DFT results

Formula  Symmetry  Functional  Calculated band gap [eV]
KTlZnCl6  P312  HSE06  3.63